GGA-PBEsol gives MnKCsCl₄Br₂ (I-4m2, tetragonal) a conventional cell volume (18 atoms) of 507.0 Å³.
GGA-PBEsol gives SnSi₂O₆ (C222, orthorhombic) a conventional cell volume of 291.7 Å³ and a number of atoms in the cell of 18.
r²SCAN gives Si₄O₇S₂ (C2/c, monoclinic) a conventional cell volume of 852.3 Å³ and a number of atoms in the cell of 52.
GGA-PBEsol predicts that Ti2RhCuAl2 (P-6m2) has a conventional cell volume (Z = 1) of 86.13 Å³.